First-principles data

| formula | space group | system | theory | remark | result | lab value |
|---|---|---|---|---|---|---|
| wurtzite MgTe | - | Pd_Mg defect, substituted fraction x = 1/36 | LDA | - | net spin magnetic moment per cell 2.005 μ_B; largest local magnetic moment (spin contribution) 0.686 μ_B | - |
| YbBr2 | Pbca | - | r2SCAN and r2SCAN+rVV10 | - | electronic contribution to the dielectric constant 4.19; ε0 − ε∞ 4.12; index of refraction (n) 2.05; birefringence 0.024; normal-incidence reflectance below the band gap 0.118; electronic polarizability αe 10.5 Å³ per formula unit | - |
| Co25Ni4 | I-43m | - | r²SCAN | - | density ρ 9.01 g/cm³; energy relative to competing phases 72 meV per atom; energy of cohesion 4.66 eV/atom; density of states at the Fermi energy 0.96 per eV per atom | - |
| ZnNpF6·3H2O | C2/c | - | HSE06 | - | calculated bandgap energy 3.90 eV | - |
| Sm2CoMnO6 | P21/c | - | HSE06 | 4f levels left out | calculated direct band gap 3.02 eV | - |
| Ag2Au9Al4 | P-3m1 | - | r²SCAN | - | E_form -0.20 eV/atom | - |
| KNaSmTaO5 | P4/nmm | V_Na defect, at the chemical potential limit most favorable to the defect | r2SCAN with HSE06 band edges | - | formation energy ΔEf with the Fermi level at the center of the bandgap 0.58 eV | - |
| ZnMnCrS4 | Imma | (011) surface, ending in half a plane of Cr over Zn | r²SCAN | - | vertical relaxation of surface chromium (negative towards the centre of the slab) -0.27 Å | - |
| Ba8Pt3Ag2 | C2/m | - | r²SCAN | - | NN Ba–Pt separation 3.12 Å; NN Ba–Ag separation 3.38 Å | - |
| MnFe2Br8 | C2/m | - | r2SCAN+U+rVV10 shifted to the HSE06 gap | - | calculated absorption onset energy minus bandgap 0.03 eV; absorption threshold for vertical transitions at α = 10 μm⁻¹ 2.86 eV; direct optical absorption coefficient α at λ = 589 nm 0.00 per μm; photovoltaic efficiency limit of a 0.5 μm film from direct optical transitions 10.4 % | - |
| ScCo3C | Pm-3m | (111) surface, ending in ScCo3 over C and, on the other side, ending in C over ScCo3 | r²SCAN | - | surface energy γ̄ (mean of top and bottom surfaces) 2.41 J m-2; mean tensile surface stress averaged over in-plane directions 1.9 N/m | - |
| AgF2 | Cmce | - | r2SCAN+rVV10 | - | Ag-site Vzz -12.6 ×10²¹ V/m²; Ag-site field-gradient asymmetry parameter 0.11; F-site Vzz 14.0 ×10²¹ V/m²; F-site field-gradient asymmetry parameter 0.38 | - |
| Ti5Sn3 | P63/mcm | Sb substituting for Sn, 1 in 12 | PBEsol | - | density of states within about 0.4 eV of the Fermi energy 0.938 states/eV per atom | - |
| P63/mmc Ru(0001) on P42/mnm GeO2(100) | - | - | r2SCAN+rVV10 with HSE06 band edges | this method failed a lab check: a barrier's change between two metals on one substrate | ΦBn 0.36 eV; ΦBp 3.39 eV | - |
| pyrite-type ZnSe2 | - | (201) surface | r²SCAN | - | surface energy γ 0.34 J m-2 | - |
| BeO | P42/mnm | -1% (001) biaxial strain | Tersoff (force field) | without LO-TO splitting | highest Γ-point phonon frequency 2059 cm⁻¹ | unstrained BeO (bromellite, P63mc): highest zone-centre phonon 1097 cm⁻¹ (Raman) |
| BaMgCu2P2 | P-3m1 | -1.5% (10-10) biaxial strain | SevenNet-0 (machine-learned potential) | - | energy relative to the unstrained structure 2.356 meV per atom; mean in-plane normal stress in the tension-positive convention -1.279 GPa | - |
| Cr2SeSBr2 | Pmm2 | - | r2SCAN+rVV10 shifted to the HSE06 gap | - | calculated absorption onset energy minus bandgap 0.00 eV; direct optical absorption coefficient α at λ = 589 nm 17 per μm; photovoltaic efficiency limit of a 0.5 μm film from direct optical transitions 33.4 % | - |
| Na2Ni2B12O21 | C2/c | - | r2SCAN+U shifted to the HSE06 gap | - | absorption threshold for vertical transitions at α = 1 μm⁻¹ 5.50 eV; calculated absorption onset energy minus bandgap 0.06 eV; absorption threshold for vertical transitions at α = 10 μm⁻¹ 7.95 eV; direct optical absorption coefficient α at λ = 589 nm 0.00 per μm; photovoltaic efficiency limit of a 0.5 μm film from direct optical transitions 0.0 % | - |
| ordered MoS0.25Se1.25Te0.5 | P1 | neutral V_Mo defect (site 2 of 4), 24-atom simulation cell, with respect to the elemental phases | rVV10 | doubtful: it relaxed to a cell whose proportions differ from the given one's by over 8% | defect formation energy 3.19 eV | - |
| NbNi2Ir | Pmmn | - | r²SCAN | - | absolute value of the nuclear quadrupole coupling constant of nickel 1.43 MHz; highest pure quadrupole resonance frequency of nickel 0.763 MHz | - |
| Ta3W5 | Im-3m | - | PBEsol | - | density of states within about 0.2 eV of the Fermi energy 0.473 states/eV per atom; GH 110.0 GPa; E_VRH 291.7 GPa; elastic stiffness c11 445.8 GPa; elastic stiffness c12 196.2 GPa; elastic stiffness c44 101.1 GPa | - |
| Ba3PbMgUO9 | P4/nmm | (211) surface | r²SCAN | may be polar | surface energy γ 1.02 J m-2 | - |
| HgSnS | P3m1 | - | r2SCAN+rVV10 shifted to the HSE06 gap | - | calculated absorption onset energy minus bandgap 0.89 eV; absorption threshold for vertical transitions at α = 10 μm⁻¹ 1.78 eV; direct optical absorption coefficient α at λ = 589 nm 22 per μm; photovoltaic efficiency limit of a 0.5 μm film from direct optical transitions 9.3 % | - |